Calculated properties

| crystal | symmetry | method | cell volume (hexagonal axes) [Å³] | number of formula units Z |
|---|---|---|---|---|
| InN$_{2}$Sc | R3m, #160 | GGA-PBEsol | 178.0 | 3 |